Computed values

Calculations on Na2OsTaO6 (P21/m) with r²SCAN yield a crystal density of 7.51 g/cm3, an energy above the lowest-energy combination of other phases of 6 meV per atom, an E_coh per atom of 5.69 eV atom⁻¹ and a density of states at the Fermi level of 0.06 per eV per atom.
With r²SCAN, we obtain for Fe3Co8Be2Si3 (Pm-3m) a crystal density of 7.48 g/cm3, an energy above the lowest-energy combination of other phases of 39 meV per atom, an E_coh per atom of 4.95 eV atom⁻¹ and a density of states at the Fermi level of 0.18 per eV per atom.
With r²SCAN+rVV10, we obtain for RbZn4Sb3 (P4/mmm) a crystal density of 5.61 g/cm3, an energy above the lowest-energy combination of other phases of 17 meV per atom, an E_coh per atom of 2.20 eV atom⁻¹ and a density of states at the Fermi level of 0.13 per eV per atom.
With r²SCAN, we obtain for Na4Pd3 (P6/mmm) a crystal density of 4.94 g/cm3, an energy above the lowest-energy combination of other phases of 19 meV per atom, an E_coh per atom of 2.47 eV atom⁻¹ and a density of states at the Fermi level of 0.33 per eV per atom.
Calculations on Cu2WSe4 (I-42m) with r²SCAN+rVV10 yield a crystal density of 6.34 g/cm3 and an E_coh per atom of 4.29 eV atom⁻¹.
With r²SCAN, we obtain for LaAuSn (F-43m) a crystal density of 8.93 g/cm3 and an E_coh per atom of 4.49 eV atom⁻¹.
With GGA-PBE, we obtain for ReCo3B2 (P6/mmm) a crystal density of 11.16 g/cm3, an energy above the lowest-energy combination of other phases of 245 meV per atom, an E_coh per atom of 5.94 eV atom⁻¹ and a density of states at the Fermi level of 0.76 per eV per atom.
With r²SCAN, we obtain for Sr2Hg (I4/mmm) a crystal density of 5.34 g/cm3, an energy above the lowest-energy combination of other phases of -7 meV per atom, an E_coh per atom of 1.77 eV atom⁻¹ and a density of states at the Fermi level of 0.69 per eV per atom.
When VSbO4 (P42/mnm) is measured, the density is 5980 kg/m³, or 5.98 g/cm³. With r²SCAN, we obtain for VSbO4 (Cmmm) a crystal density of 5.95 g/cm3 and an E_coh per atom of 5.15 eV atom⁻¹.
Calculations on GdHg (Pm-3m) with r²SCAN yield a crystal density of 11.45 g/cm3, an E_coh per atom of 2.79 eV atom⁻¹ and a density of states at the Fermi level of 0.67 per eV per atom.
Calculations on MnRuAs (P-62m) with r²SCAN yield a crystal density of 8.66 g/cm3, an E_coh per atom of 4.52 eV atom⁻¹ and a density of states at the Fermi level of 0.201 per eV per atom.
Calculations on GdY2As2 (Immm) with r²SCAN yield a crystal density of 5.70 g/cm3, an E_coh per atom of 4.95 eV atom⁻¹ and a density of states at the Fermi level of 0.523 per eV per atom.
With r²SCAN, we obtain for Y5Re2O12 (C2/m) a crystal density of 6.74 g/cm3, an energy above the lowest-energy combination of other phases of -16 meV per atom and an E_coh per atom of 6.86 eV atom⁻¹.
With r²SCAN+rVV10, we obtain for Na2SnBi (P4/mmm) a crystal density of 5.82 g/cm3, an energy above the lowest-energy combination of other phases of 57 meV per atom, an E_coh per atom of 2.36 eV atom⁻¹ and a density of states at the Fermi level of 0.40 per eV per atom.
Calculations on Bi2Ge2TeSe4 (P-3m1) with r²SCAN+rVV10 yield a crystal density of 6.92 g/cm3, an energy above the lowest-energy combination of other phases of 45 meV per atom and an E_coh per atom of 3.23 eV atom⁻¹.
Calculations on Rb3W2Cl9 (R3m) with GGA-PBE yield a crystal density of 3.84 g/cm3, an energy above the lowest-energy combination of other phases of 18 meV per atom and an E_coh per atom of 3.64 eV atom⁻¹.